First-principles data

Ag2Al7 in P-31m, #162 by r2SCAN => volume of the conventional unit cell (9 atoms) 146.6 Å³, volume per atom 16.28 Å³
Bi2Te3 in R-3m by optB88-vdW => volume of the conventional unit cell (hexagonal axes, Z = 3) 533.5 Å³, volume per atom 35.57 Å³
Ag2HgSiSSe3 in Cm, #8 by PBEsol => volume of the conventional unit cell 385.5 Å³, number of formula units Z 2
breithauptite (NiSb) in P63/mmc, #194 by LDA => volume of the conventional unit cell 66.41 Å³, number of atoms in the cell 4
A15 Nb3Ga in Pm-3n, #223 by rSCAN => volume of the conventional unit cell 136.8 Å³, number of formula units Z 2
MgZrRh2 in Fm-3m, #225 by r2SCAN => volume of the conventional unit cell 258.1 Å³, number of atoms in the cell 16
Pb2HfTiO6 in P4mm, #99 by PBEsol => volume of the conventional unit cell 132.8 Å³, number of atoms in the cell 10, volume per atom 13.28 Å³
CoNiB2 in Pmn21, #31 by vdW-DF2 => volume of the conventional unit cell 67.74 Å³, number of formula units Z 2